Compound	Symmetry	Method	Remark	Result
TaSn	P63/mmc	MACE-MPA-0 (machine-learned potential)	-	unit cell volume (4 atoms) 108.6 Å³
TaMoSe4	Pm	r2SCAN+rVV10	-	cell volume 256.0 Å³; number of atoms in the cell 12; volume per atom 21.33 Å³
ScBi3Sb2Se9	P3m1	r2SCAN+D3(BJ)	-	conventional cell volume (15 atoms) 413.2 Å³
EuGa2Se4	Fddd	HSEsol	-	unit-cell volume 5770 Å³; number of atoms in the cell 224
ZrFe4As2	P42/mnm	DFT-PBE	-	unit-cell volume 190.4 Å³; number of atoms in the cell 14
Ga3Al	Pm-3m	DFT-PBEsol	-	unit cell volume 68.68 Å³; number of formula units Z 1
WTi2O6	P-31m	TM	-	volume of the unit cell (9 atoms) 95.45 Å³
Ni3AgN	Pm-3m	TM	-	unit-cell volume 54.06 Å³; number of atoms in the cell 5
Au2HgGeS3Se	Cm	DFT-PBEsol	-	unit cell volume (Z = 2) 364.8 Å³
HfIr2Ga	Fmmm	PET-OMat-S (machine-learned potential)	-	unit cell volume (Z = 4) 253.9 Å³; volume per atom 15.87 Å³
Li4IrO4	I4/m	DFT-r2SCAN	-	cell volume V 187.4 Å³; number of formula units Z 2
MnRh7	Fm-3m	DFT-r2SCAN	-	unit cell volume (Z = 4) 439.3 Å³
TiAu2Ga	P4/mmm	SevenNet-l3i5 (machine-learned potential)	doubtful: it relaxed to a cell whose proportions differ from the given one's by over 8%	unit cell volume (Z = 1) 69.51 Å³
RuNi7Si4	C2/m	PET-OMat-S (machine-learned potential)	-	unit-cell volume 271.0 Å³; number of atoms in the cell 24
CsLa7Ge3Te5	P21/m	DFT-r2SCAN	-	cell volume V (32 atoms) 1136 Å³; volume per atom 35.50 Å³
Cd2Mg2ZnTe5	R3m	DFT-r2SCAN	-	unit cell volume (hexagonal axes, 30 atoms) 998.1 Å³; volume per atom 33.27 Å³
Ru2PtGa3	P4/mmm	DFT-r2SCAN	-	unit cell volume 83.10 Å³; number of atoms in the cell 6
Tl2RuCl2Br4	C2/m	SevenNet-l3i5 (machine-learned potential)	-	unit cell volume (Z = 2) 555.2 Å³; volume per atom 30.85 Å³
Ti3WCN3	P4/mmm	r2SCAN+SOC	-	volume of the unit cell (Z = 1) 77.84 Å³
AlIn2N3	P-3m1	DFT-r2SCAN	-	unit-cell volume 67.13 Å³; number of atoms in the cell 6
ZrTiRh	P4/nmm	DFT-r2SCAN	-	unit cell volume (6 atoms) 103.5 Å³
SrCaBr2	R-3m	vdW-DF3-opt2	-	unit cell volume (hexagonal axes) 457.3 Å³; number of atoms in the cell 12
Tl2InSe3	C2/c	r2SCAN+rVV10	-	conventional cell volume 654.0 Å³; number of formula units Z 4
NiCoMnO5(OH)	Pmn21	DFT-r2SCAN	-	cell volume V (Z = 2) 160.8 Å³
In3GaAs3Sb	Pm	vdW-DF-C09	-	unit cell volume (8 atoms) 232.1 Å³
HgNp(SO4)2	P-3m1	r2SCAN+rVV10	-	volume of the conventional unit cell 205.3 Å³; number of formula units Z 1
Ba4Ra2As3I3	P-1	DFT-r2SCAN	-	unit-cell volume (12 atoms) 522.9 Å³; volume per atom 43.58 Å³
double perovskite Sr2InTaO6	-	DFT-HSE06	-	volume of the unit cell (Z = 2) 267.6 Å³
beta-carborundum	-	AM05	-	unit cell volume 82.62 Å³; number of atoms in the cell 8
Li2HgS2	P-4m2	HSEsol	-	volume of the conventional unit cell 190.8 Å³; number of atoms in the cell 10
hexagonal vanadium disilicide	-	r2SCAN+D3	-	volume of the conventional unit cell 110.3 Å³; number of atoms in the cell 9
GaIn5N6	Cm	PET-MAD-S 1.6 (machine-learned potential)	-	unit cell volume 355.3 Å³; number of formula units Z 2